Compound; Space group; Case; Method; Result
W2Mn3Fe; P63/mmc; -; r2SCAN meta-GGA; "energy above the ground-state hull 118 meV/atom; cohesive energy (E_coh) 4.93 eV/atom; density of states at the Fermi energy 0.58 per eV per atom; band value of the electronic specific heat coefficient 8.16 mJ/(mol K²); ρ 12.53 g/cc; formation energy E_f calculated with spin–orbit coupling (SOC) 0.125 eV/atom"
Hf₈N₅; P4̄m2, no. 115; -; r2SCAN meta-GGA; "energy above the ground-state hull 76 meV/atom; cohesive energy (E_coh) 7.23 eV/atom; density of states at the Fermi energy 0.43 per eV per atom; band value of the electronic specific heat coefficient 13.3 mJ/(mol K²); ρ 13.42 g/cc; formation energy E_f calculated with spin–orbit coupling (SOC) -1.475 eV/atom"
Ba₃KNbO₆; R3̄c, no. 167; -; r2SCAN meta-GGA; "Cv (T = 50 K) 62 J/(mol K); Cv (T = 100 K) 128 J/(mol K); Cv (T = 200 K) 204 J/(mol K); Cv (T = 298 K) 235 J/(mol K); Cv (T = 600 K) 263 J/(mol K); Cv (T = 1000 K) 271 J/(mol K)"
CaLaS₂; P4/mmm, no. 123; -; PET-OMAD-S (machine-learned potential); S(298.15 K) 124.40 J/(mol K)
ordered CaPdAs₀.₂₅P₀.₇₅; Fmm2, no. 42; -; PBEsol+DMFT; Sommerfeld coefficient 2.772 mJ/(mol K²)
TiVWAl; F-43m; -; r2SCAN meta-GGA; "energy above the ground-state hull 40 meV/atom; cohesive energy (E_coh) 5.47 eV/atom; density of states at the Fermi energy 0.29 per eV per atom; band value of the electronic specific heat coefficient 2.72 mJ/(mol K²); ρ 8.49 g/cc; formation energy E_f calculated with spin–orbit coupling (SOC) -0.224 eV/atom"
inverse spinel nickel indium sulfide (NiIn2S4); Imma, no. 74; -; r2SCAN meta-GGA; "Cv (T = 50 K) 41.3 J/(mol K); Cv (T = 100 K) 94.5 J/(mol K); Cv (T = 200 K) 144.2 J/(mol K); Cv (T = 298 K) 159.6 J/(mol K); Cv (T = 600 K) 170.8 J/(mol K); Cv (T = 1000 K) 172.9 J/(mol K)"
Cs₂H₆MnRh; P3̄m1, no. 164; -; r2SCAN meta-GGA; "energy above the ground-state hull 45 meV/atom; cohesive energy (E_coh) 2.67 eV/atom; density of states at the Fermi energy 0.22 per eV per atom; band value of the electronic specific heat coefficient 5.1 mJ/(mol K²); ρ 3.93 g/cc"
AgCuPdO4; Imma; -; r2SCAN meta-GGA; "energy above the ground-state hull 39 meV/atom; cohesive energy (E_coh) 3.64 eV/atom; density of states at the Fermi energy 0.39 per eV per atom; band value of the electronic specific heat coefficient 6.37 mJ/(mol K²); ρ 6.86 g/cc"
AlS₂Te; R3̄m, no. 166; -; r2SCAN meta-GGA; "energy above the ground-state hull 89 meV/atom; cohesive energy (E_coh) 3.63 eV/atom; density of states at the Fermi energy 0.27 per eV per atom; band value of the electronic specific heat coefficient 2.56 mJ/(mol K²); ρ 4.21 g/cc; formation energy E_f calculated with spin–orbit coupling (SOC) -0.692 eV/atom"
Cu₃Y₂Zn₂; C2/m, no. 12; -; r2SCAN meta-GGA; "energy above the ground-state hull 60 meV/atom; cohesive energy (E_coh) 3.53 eV/atom; density of states at the Fermi energy 0.74 per eV per atom; band value of the electronic specific heat coefficient 12.18 mJ/(mol K²); ρ 6.74 g/cc"
Hf₂Pd₃Pt₃; Pmmm, no. 47; -; r2SCAN meta-GGA; "energy above the ground-state hull 0.0 meV/atom; cohesive energy (E_coh) 6.29 eV/atom; density of states at the Fermi energy 0.09 per eV per atom; band value of the electronic specific heat coefficient 1.76 mJ/(mol K²); ρ 16.45 g/cc; formation energy E_f calculated with spin–orbit coupling (SOC) -1.017 eV/atom"
C₄CrTiV₂; R3m, no. 160; on the lattice of ZrV2CrC4; PBEsol+DMFT; Sommerfeld coefficient 16.584 mJ/(mol K²)
MnPd₆Zn₅; Cmmm, no. 65; -; r2SCAN meta-GGA; "energy above the ground-state hull 7 meV/atom; cohesive energy (E_coh) 3.51 eV/atom; density of states at the Fermi energy 0.20 per eV per atom; band value of the electronic specific heat coefficient 5.6 mJ/(mol K²); ρ 10.02 g/cc"
Ni₂Al₃ in which gallium replaces 4 of 12 aluminum atoms; -; -; r2SCAN meta-GGA; "relative formation volume -6.50 %; formation enthalpy -0.5816 eV/atom; signed distance to the convex hull of competing phases (negative if stable) -0.0118 eV/atom"
Cu₆Ga₄Sc; P6̄m2, no. 187; -; r2SCAN meta-GGA; "energy above the ground-state hull 74 meV/atom; cohesive energy (E_coh) 3.71 eV/atom; density of states at the Fermi energy 0.32 per eV per atom; band value of the electronic specific heat coefficient 8.4 mJ/(mol K²); ρ 7.49 g/cc"